Calculated properties

Q: What does r²SCAN give for Sc5Ni9Si7 (scandium nickel silicide) (space group P-6)?
A: The shear modulus is 82.8 GPa, the Young's modulus is 211 GPa, the Poisson ratio is 0.27, the density is 5.52 g/cm³, the hydrostatic bulk modulus is 154 GPa and the universal anisotropy index is 0.26.

Task: estimate the r²SCAN result for A15 Nb3Bi.
Answer: shear modulus 69.9 GPa, Young's modulus 184 GPa, Poisson ratio 0.32, density 10.6 g/cm³, hydrostatic bulk modulus 168 GPa and universal anisotropy index 0.50

Q: What does r²SCAN give for Ca3BiO3Cl3 (space group Pnma)?
A: The shear modulus is 17.5 GPa, the Young's modulus is 46.3 GPa, the Poisson ratio is 0.32, the density is 4.03 g/cm³, the hydrostatic bulk modulus is 38.4 GPa and the universal anisotropy index is 1.5.

Task: estimate the r²SCAN result for ZnAlON (space group Pna21).
Answer: shear modulus 79 GPa and Young's modulus 204 GPa

Task: estimate the r²SCAN result for Hf2ZrIr2In3 (space group Amm2).
Answer: shear modulus 62.8 GPa, Young's modulus 164 GPa, Poisson ratio 0.31, density 12.3 g/cm³, hydrostatic bulk modulus 139 GPa and universal anisotropy index 0.44

Task: estimate the r²SCAN result for EuPdIn4 intermetallic (space group Cmcm).
Answer: shear modulus 28.8 GPa, Young's modulus 74.6 GPa, Poisson ratio 0.30, density 8.30 g/cm³, hydrostatic bulk modulus 60.5 GPa and universal anisotropy index 0.67

Task: estimate the r2SCAN+rVV10 result for ZrW4O12 (zirconium tungsten oxide) (space group I4/mmm).
Answer: shear modulus 110 GPa and Young's modulus 273 GPa

Q: What does r²SCAN give for RhCuZn2 (space group P4/mmm)?
A: The shear modulus is 71.5 GPa, the Young's modulus is 188 GPa, the Poisson ratio is 0.31, the density is 9.58 g/cm³, the hydrostatic bulk modulus is 167 GPa and the universal anisotropy index is 1.1.